Computed values

Calculations on CsAgBr3 (space group I4/mmm) with DFT (r2SCAN) yield a density ρ of 4.92 g/cc, an atomization energy per atom of 2.61 eV/atom and a N(EF) of 0.19 per eV per atom.

Calculations on AuHg3As2Cl (space group R-3m) with r²SCAN+rVV10 yield a density ρ of 9.08 g/cc, an energy above the lowest-energy combination of other phases of 92 meV atom⁻¹ and an atomization energy per atom of 2.07 eV/atom.

With DFT (r2SCAN), we obtain for In2Rh3S2 shandite a density ρ of 8.03 g/cc, an energy above the lowest-energy combination of other phases of -42 meV atom⁻¹, an atomization energy per atom of 4.48 eV/atom and a N(EF) of 0.46 per eV per atom.

Calculations on Ca2LuSbO6 (space group P21/c) with DFT (PBE) yield a density ρ of 5.96 g/cc and an atomization energy per atom of 5.60 eV/atom.

With r²SCAN+rVV10, we obtain for the thallium tungsten oxide Tl2WO4 (space group P-3m1) a density ρ of 8.11 g/cc, an energy above the lowest-energy combination of other phases of 13 meV atom⁻¹ and an atomization energy per atom of 5.25 eV/atom. When Tl2WO4 (hexagonal) is measured, the density is 7.854 g/cm³.

Calculations on the yttrium osmium phosphide YOs2P2 (space group I4/mmm) with DFT (r2SCAN) yield a density ρ of 11.16 g/cc, an energy above the lowest-energy combination of other phases of 85 meV atom⁻¹, an atomization energy per atom of 6.27 eV/atom and a N(EF) of 0.32 per eV per atom.

Calculations on Ti3GaB2 (space group P2/m) with DFT (PBE) yield a density ρ of 5.06 g/cc, an energy above the lowest-energy combination of other phases of 64 meV atom⁻¹, an atomization energy per atom of 5.83 eV/atom and a N(EF) of 0.52 per eV per atom.

With DFT (r2SCAN), we obtain for the ruthenium beryllium germanide RuBeGe (space group Pnma) a density ρ of 8.10 g/cc, an atomization energy per atom of 4.92 eV/atom and a N(EF) of 0.09 per eV per atom.

Calculations on Hg2Sb3I (space group C2/c) with r²SCAN+rVV10 yield a density ρ of 7.60 g/cc, an energy above the lowest-energy combination of other phases of -13 meV atom⁻¹ and an atomization energy per atom of 2.01 eV/atom.

With DFT (r2SCAN), we obtain for Tl2Sr3Pb2F12 (space group Cm) a density ρ of 6.15 g/cc and an atomization energy per atom of 4.54 eV/atom.

With DFT (r2SCAN), we obtain for the lithium silver boride Li3AgB2 (space group P3m1) a density ρ of 3.13 g/cc, an atomization energy per atom of 3.48 eV/atom and a N(EF) of 0.24 per eV per atom.

With DFT (r2SCAN), we obtain for the thorium cobalt boride ThCo2B2 (space group Fddd) a density ρ of 9.83 g/cc, an atomization energy per atom of 5.99 eV/atom and a N(EF) of 0.505 per eV per atom.